Task: estimate the HSE06 with spin–orbit coupling result for conduction electrons in CsSbS₂ (P2₁/c).
Answer: S at carrier concentration 1e+18 cm⁻³ and T = 300 K -539 μV K⁻¹, S at carrier concentration 1e+19 cm⁻³ and T = 300 K -342 μV K⁻¹, S at carrier concentration 1e+20 cm⁻³ and T = 300 K -152 μV K⁻¹ and S at carrier concentration 1e+21 cm⁻³ and T = 300 K -14 μV K⁻¹

Task: estimate the r2SCAN+rVV10 result for Na₃Tl₂InI₆ (C2/m).
Answer: formation energy -1.04 eV/atom

Q: What does r²SCAN give for KYbSiS₄ (P2₁)?
A: The root-mean-square displacement of silicon atoms along a at 298 K is 0.093 angstrom, the Si rms displacement from equilibrium along b, ⟨u_b²⟩^(1/2), at 298 K is 0.101 angstrom, the square root of the c-axis mean-square displacement (MSD) of Si at 298 K is 0.107 angstrom, the root-mean-square displacement of sulfur atoms along a at 298 K is 0.108 angstrom, the S rms displacement from equilibrium along b, ⟨u_b²⟩^(1/2), at 298 K is 0.119 angstrom and the square root of the c-axis mean-square displacement (MSD) of S at 298 K is 0.118 angstrom.

Q: What does r²SCAN give for Ca₂HfH₈ (Imm2)?
A: The shortest Hf–H distance is 1.89 angstrom and the shortest Ca–H distance is 2.23 angstrom.